DFT results

Cs2AlH5 (P4/mmm, #123) by DFT (LDA) -> unit cell volume (Z = 1) 141.9 Å³
CoCuO4 (Cmmm, #65) by DFT-PBEsol -> unit cell volume 108.7 Å³, number of atoms in the cell 12, volume per atom 9.058 Å³
MgPuO2(OH)4·2H2O (C2/m, #12) by r2SCAN+rVV10 -> unit cell volume (36 atoms) 329.4 Å³, volume per atom 9.150 Å³
AgHgPS4 (Pc, #7) by DFT (r2SCAN) -> unit cell volume 332.4 Å³, number of formula units Z 2
NiCu3 (Pmmm, #47) by DFT-PBEsol -> unit cell volume 44.09 Å³, number of formula units Z 1
zinc-blende CdTe (F-43m, #216) by DFT (LDA) -> unit cell volume 267.7 Å³, number of atoms in the cell 8
Ca3TaSi2B3O14 (P321, #150) by DFT (r2SCAN) -> unit cell volume (23 atoms) 239.0 Å³, volume per atom 10.39 Å³
NiAuSn8Sb10 (Cmmm, #65) by DFT-PBEsol -> unit cell volume 1063 Å³, number of formula units Z 2